DFT results

tetragonal spinel MnO<sub>4</sub>V<sub>2</sub> (I4<sub>1</sub>/a) by r²SCAN+U → total magnetic moment per formula unit 1.00 μB
Hf2Pd3Zn (P4mm) by r²SCAN → magnetic moment per formula unit 0.00 μB
Ag<sub>2</sub>NaO<sub>4</sub>Ta (C2/c) by GGA-PBE → magnetic moment 0.00 μB per formula unit
CoCs<sub>4</sub>IO<sub>2</sub> (Cmmm) by r²SCAN → net moment 0.00 μB/formula unit
Ba<sub>2</sub>O<sub>11</sub>U<sub>3</sub> (Cm) by r²SCAN+U → magnetic moment per formula unit 0.00 μB
KO<sub>5</sub>TcV (C2/c) by r²SCAN → total spin moment 0.00 μB/formula unit
iron(III) titanate (Cmc2<sub>1</sub>) by revPBE → magnetic moment 0.00 μB per formula unit
monoclinic WO2 (P21/c) by GGA-PBEsol → net moment per formula unit 0.00 μB
CuTi<sub>3</sub>Zn<sub>2</sub> (P4/mmm) by AM05 (remark: doubtful) → total magnetic moment 0.00 μB per formula unit
NiPd (P-6m2) by GGA-PBE → total spin moment 1.08 μB per formula unit
iron(III) oxyfluoride (Pna2<sub>1</sub>) by r²SCAN+rVV10 → net moment 0.00 μB per formula unit
Ba24Bi15VO64 (R3m) by r²SCAN → magnetic moment per formula unit 0.00 μB
Al<sub>4</sub>As<sub>3</sub>P (I-42m) by r²SCAN → net moment per formula unit 0.00 μB
barium zinc orthosilicate (Pna2<sub>1</sub>) by r²SCAN → magnetic moment per formula unit 0.00 μB
cupric molybdate (Cmcm) by r²SCAN → net moment 0.00 μB/formula unit
Cd<sub>4</sub>S<sub>3</sub>Te (R3m) by HSE → total magnetic moment 0.00 μB/formula unit
Cu<sub>3</sub>MnN (Pm-3m) by SCAN (remark: another spin order may be lower) → net magnetic moment 4.47 μB per formula unit
PtBe2 (I4/mmm) by r²SCAN → total magnetic moment 0.00 μB per formula unit
Ba<sub>3</sub>O<sub>12</sub>Os<sub>2</sub>Zr<sub>2</sub> (P6<sub>3</sub>/mmc) by r²SCAN → total magnetic moment 0.00 μB/formula unit
CuPdRbS<sub>5</sub> (P2<sub>1</sub>/m) by r²SCAN+rVV10 → net moment 0.00 μB/formula unit
SrCo3O4 (P4/mmm) by r²SCAN (remark: another spin order may be lower) → magnetic moment per formula unit 8.62 μB
O<sub>6</sub>TiY<sub>3</sub> (P-62m) by r²SCAN (remark: another spin order may be lower) → net magnetic moment per formula unit 0.86 μB
Fe<sub>3</sub>Mo<sub>2</sub>O<sub>11</sub>Rb (P321) by r²SCAN+U → magnetic moment 0.00 μB/formula unit
TaPd2Ge3 (I4/mmm) by r²SCAN → total magnetic moment 0.00 μB per formula unit